DFT results

| Crystal | Symmetry | Functional | Result |
|---|---|---|---|
| La2AgCu | Amm2 | PBEsol | cell volume V 204.4 Å³; number of formula units Z 2 |
| GeAs2 | Pbam | r²SCAN+rVV10 | unit-cell volume 576.0 Å³; number of formula units Z 8 |
| InGa2Sb3 | P3m1 | LDA | volume of the conventional unit cell (6 atoms) 177.6 Å³; volume per atom 29.60 Å³ |
| LaRuGe | P6_3/mmc | MACE-MPA-0 (machine-learned potential) | unit cell volume 134.1 Å³; number of atoms in the cell 6 |
| Y2O3 | R-3c | LDA | unit cell volume (hexagonal axes, 30 atoms) 414.7 Å³; volume per atom 13.82 Å³ |
| tungstic oxide | Pm-3m | CHGNet 0.3.0 (machine-learned potential) | unit cell volume (4 atoms) 57.76 Å³; volume per atom 14.44 Å³ |
| HfPtNiZn | Imm2 | PBEsol | unit cell volume (Z = 2) 118.7 Å³ |
| YFeSc2O6 | Pnma | r²SCAN+U | volume of the unit cell (Z = 4) 516.0 Å³ |
| Sn2Ge3 | R3m | PET-OMat-S (machine-learned potential) | unit cell volume (hexagonal axes) 865.9 Å³; number of formula units Z 6; volume per atom 28.86 Å³ |
| La2AgSn | Fm-3m | AM05 | cell volume 452.1 Å³; number of atoms in the cell 16 |
| Na2ThF6 | P-62m | PET-MAD-S 1.6 (machine-learned potential) | volume of the conventional unit cell (Z = 1) 116.2 Å³ |
| niobium(IV) carbide | P6_3/mmc | PW91 | unit-cell volume 52.59 Å³; number of formula units Z 2 |